{"formula": "AlN (aluminum nitride)", "sg": "P42/mnm", "case": "Eu replacing Al", "xc": "r2SCAN with HSE06 band edges", "FWHM at 300 K of the luminescence from hole capture by a centre of charge -1 [eV]": 0.56}
{"formula": "B6 Ba7 O18 Zr1", "sg": "R-3", "case": "Be replacing B", "xc": "r2SCAN with HSE06 band edges", "luminescence band width at 300 K for capture of an electron by the defect with charge 0 [eV]": 0.75}
{"formula": "F6 Sn1 Zr1", "sg": "P2/c", "case": "S replacing F, 4g site at (0.24, 0.31, 0.42)", "xc": "r2SCAN+rVV10 with HSE06 band edges", "remark": "further charges may be stable", "luminescence band width at 300 K for capture of an electron by the defect with charge 0 [eV]": 0.69}
{"formula": "Ba2TiO4", "sg": "P21/c", "case": "N on O's site, site 4e at 0.28 0.01 0.57", "xc": "HSE06 hybrid DFT", "remark": "further charges may be stable", "luminescence band width at 300 K for capture of an electron by the defect with charge 0 [eV]": 0.66}
{"formula": "MgCdSe2", "sg": "P3m1", "case": "Mg vacancy", "xc": "r2SCAN+rVV10 with HSE06 band edges", "luminescence band width at 300 K for capture of an electron by the defect with charge -1 [eV]": 0.39}
{"formula": "Ba1 La2 O5 Zn1", "sg": "I4/mcm", "case": "K replacing Ba", "xc": "r2SCAN with HSE06 band edges", "luminescence band width at 300 K for capture of an electron by the defect with charge 0 [eV]": 0.56}
{"formula": "MgP2O6 (magnesium metaphosphate)", "sg": "C2/c", "case": "O vacancy, crystallographic site 8f, atomic coordinates (0.03, 0.38, 0.4)", "xc": "r2SCAN with HSE06 band edges", "remark": "further charges may be stable", "luminescence band width at 300 K for capture of an electron by the defect with charge +1 [eV]": 1.03}
{"formula": "RbAuBr4 (rubidium tetrabromoaurate)", "sg": "P21/c", "case": "Br self-interstitial", "xc": "r2SCAN+rVV10 with HSE06 band edges", "FWHM at 300 K of the luminescence from hole capture by a centre of charge -1 [eV]": 0.45}
{"formula": "Al4 As1 Sb3", "sg": "P-43m", "case": "antisite As on the Al sublattice", "xc": "HSE06 hybrid DFT", "luminescence band width at 300 K for capture of an electron by the defect with charge +1 [eV]": 0.20}
{"formula": "chalcopyrite silver indium telluride", "case": "Sn replacing In", "xc": "r2SCAN+rVV10 with HSE06 band edges", "FWHM at 300 K of the luminescence from hole capture by a centre of charge 0 [eV]": 0.24}
{"formula": "As4 Mg2 Si1 Sn1", "sg": "I-4", "case": "vanadium replacing Sn", "xc": "r2SCAN+rVV10 with HSE06 band edges", "luminescence band width at 300 K for capture of an electron by the defect with charge 0 [eV]": 0.24}
{"formula": "Ca1 Hf4 O12 Sr3", "sg": "Pm", "case": "N replacing O, Wyckoff position 2c at (0.71, 0.29, 0.69)", "xc": "r2SCAN with HSE06 band edges", "remark": "further charges may be stable", "luminescence band width at 300 K for capture of an electron by the defect with charge 0 [eV]": 0.68}
{"formula": "Mg3ZnS4", "sg": "P-43m", "case": "Mg vacancy", "xc": "r2SCAN with HSE06 band edges", "remark": "further charges may be stable", "luminescence band width at 300 K for capture of an electron by the defect with charge -1 [eV]": 0.44}
{"formula": "cinnabar-type mercuric selenide", "case": "As replacing Se", "xc": "r2SCAN+rVV10 with HSE06 band edges", "remark": "further charges may be stable", "luminescence band width at 300 K for capture of an electron by the defect with charge 0 [eV]": 0.28}
{"formula": "Ruddlesden–Popper Sr3Ti2O7", "sg": "I4/mmm", "case": "antisite Ti on the Sr sublattice, on the 4e position, fractional coordinates 0, 0, 0.18", "xc": "DD-RSH-CAM", "remark": "further charges may be stable", "FWHM at 300 K of the luminescence from hole capture by a centre of charge +1 [eV]": 0.81}
{"formula": "chalcopyrite Ga2AsP", "sg": "I-42d", "case": "O on P's site", "xc": "r2SCAN with HSE06 band edges", "FWHM at 300 K of the luminescence from hole capture by a centre of charge 0 [eV]": 0.22}
{"formula": "scheelite-type CaMoO4", "sg": "I41/a", "case": "O vacancy", "xc": "r2SCAN with HSE06 band edges", "remark": "further charges may be stable", "luminescence band width at 300 K for capture of an electron by the defect with charge +2 [eV]": 0.70}
{"formula": "AgAlGe2O6", "sg": "C2/c", "case": "Ga on Ge's site", "xc": "r2SCAN with HSE06 band edges", "remark": "further charges may be stable", "luminescence band width at 300 K for capture of an electron by the defect with charge 0 [eV]": 0.65}
{"formula": "CaAl4S7", "sg": "Pmn21", "case": "Al on S's site, site 4b at 0.24 0.82 0.35", "xc": "r2SCAN with HSE06 band edges", "remark": "further charges may be stable", "FWHM at 300 K of the luminescence from hole capture by a centre of charge -1 [eV]": 0.48}
{"formula": "Mg6 O8 Zr1", "sg": "Fm-3m", "case": "antisite Zr on the Mg sublattice", "xc": "r2SCAN with HSE06 band edges", "remark": "The perfect crystal gains by a distortion that a defect or a carrier set off in another calculation, so it is probably unstable at 0 K, and these numbers are for the undistorted form", "FWHM at 300 K of the luminescence from hole capture by a centre of charge +1 [eV]": 0.78}
{"formula": "Suzuki-type Na6CdCl8", "case": "antisite Cd on the Na sublattice", "xc": "r2SCAN with HSE06 band edges", "FWHM at 300 K of the luminescence from hole capture by a centre of charge 0 [eV]": 0.69}
{"formula": "Ag2PSe3", "sg": "P212121", "case": "S on Se's site, site 4a at 0.24 0.2 0.79", "xc": "r2SCAN with HSE06 band edges", "remark": "further charges may be stable", "FWHM at 300 K of the luminescence from hole capture by a centre of charge -2 [eV]": 0.54}
{"formula": "Ba2SrWO6", "sg": "R-3", "case": "La on Ba's site", "xc": "r2SCAN with HSE06 band edges", "remark": "further charges may be stable", "FWHM at 300 K of the luminescence from hole capture by a centre of charge 0 [eV]": 0.65}
{"formula": "Ca2 O8 Ti3", "sg": "C2/m", "case": "Al replacing Ti, position 2a, x/a = 0, y/b = 0, z/c = 0", "xc": "r2SCAN with HSE06 band edges", "remark": "further charges may be stable", "luminescence band width at 300 K for capture of an electron by the defect with charge 0 [eV]": 0.78}